| compound | space group | functional | result |
|---|---|---|---|
| La$_5$AgTe$_4$ (lanthanum silver telluride) | Immm | r²SCAN+rVV10 | unit cell volume 665.0 Å³; number of atoms in the cell 20; volume per atom 33.25 Å³ |
| TiNi4Cu5 | P4/mmm | GGA-PBEsol | volume of the conventional unit cell (Z = 1) 114.1 Å³ |
| rock-salt scandium monoselenide | - | DFT-LDA | cell volume V (8 atoms) 152.5 Å³ |
| intermetallic AlCu$_7$ | P2/m | SevenNet-0 (machine-learned potential) | unit cell volume 96.83 Å³; number of formula units Z 1 |
| Heusler SnMnNi$_2$ | - | GGA-PBE | cell volume 222.7 Å³; number of formula units Z 4 |
| VNiPd$_2$As$_2$ (vanadium nickel palladium arsenide) | Pmc2$_1$ | r²SCAN | unit cell volume (Z = 2) 175.7 Å³ |
| TaPdS$_2$ (tantalum palladium sulfide) | R-3m | r²SCAN | conventional cell volume (hexagonal axes, 12 atoms) 214.7 Å³ |
| intermetallic Pd$_2$TlPb$_3$ | Fmm2 | r²SCAN | conventional cell volume (24 atoms) 559.0 Å³ |